| crystal | space group | case | method | remark | result |
|---|---|---|---|---|---|
| ordered NbAs₀.₅P₀.₅ | No. 7 | tantalum substitutional on niobium (Ta_Nb) (next to 1 As and 5 P), 1 out of 16 | DFT-HSE06 | doubtful: it includes the strain energy of another functional's geometry | substitution energy E_sub 0.17 eV |
| PdNiVTi₅ | No. 25 | - | DFT-PBEsol | - | volume per atom 14.6 Å³ per atom |
| AlGaCu₂S₄ | No. 121 | - | DFT-r2SCAN | - | C11 121 GPa; C12 76.5 GPa; C13 70.7 GPa; C33 118 GPa; C44 51.4 GPa; C66 55.8 GPa |
| Pb₃RaCl₈ | No. 221 | - | r2SCAN+rVV10 | - | electron effective mass for density of states calculations 1.1 m0; effective density of states at the conduction band edge at 300 K 2.8e+19 per cm³; energy separation between the two lowest conduction bands 0.84 eV; effective mass of holes 1.5 m0; valence band DOS mass 3.2 m0; N_V (300 K) 1.4e+20 per cm³ |
| PdCrAs(001) | No. 62 | 7.5-Å-thick slab | DFT-HSE06 | - | mean density of states in a window of roughly ±0.2 eV centred on E_F 0.398 states/eV per atom; spin polarization around the Fermi energy 26.81 % |
| SnNi₉Hf₂ | No. 123 | - | DFT-PBEsol | - | formation energy from the elements -0.43 eV atom⁻¹ |
| InZnMgY | No. 216 | - | DFT-r2SCAN | - | Im ε_inter at ħω = 0.5 eV 96; Im ε_inter at ħω = 0.75 eV 82; Im ε_inter at ħω = 1 eV 51; Im ε_inter at ħω = 1.25 eV 19; Im ε_inter at ħω = 1.5 eV 12; Im ε_inter at ħω = 2 eV 27 |
| SrCsBrCl₂ | No. 123 | - | r2SCAN+rVV10 | - | volume per atom 37.5 Å³ per atom |
| CuNiFeF6 | P42nm | at 300 K | r2SCAN+U | - | upper cut-off frequency enclosing 50% of the integrated spectral thermal conductivity κ(ω) 75 1/cm; upper cut-off frequency enclosing 90% of the integrated spectral thermal conductivity κ(ω) 199 1/cm |
| MgGeTe₂ | No. 166 | vacancy on the tellurium sublattice (V_Te), growth conditions giving the lowest defect formation energy | r2SCAN+rVV10 with HSE06 band edges | further charges may be stable | defect formation energy at mid-gap 1.74 eV |
| ordered Zr₃In₀.₅Ga₀.₅ | No. 123 | - | DFT-r2SCAN | - | Zr 4d electron count per atom (filled states) 3.1; centre of gravity of the occupied Zr 4d states with respect to the Fermi energy -1.47 eV; In 5s electron count per atom (filled states) 1.1; centre of gravity of the occupied In 5s states with respect to the Fermi energy -6.32 eV; In 5p electron count per atom (filled states) 2.5; centre of gravity of the occupied In 5p states with respect to the Fermi energy -2.34 eV |
| KNiIO6 | P312 | at 600 K | DFT-r2SCAN | - | lattice contribution to the thermal conductivity 4.2 W m-1 K-1; lattice thermal conductivity without isotope scattering 4.3 W m-1 K-1; lattice thermal conductivity at a grain size of 100 nm 3.5 W m-1 K-1; phonon thermal diffusivity D_ph 1.6 mm²/s; C_V per unit volume 2.63 MJ/(m³ K); specific-heat-weighted anharmonic phonon linewidth in percent of frequency 2.1 |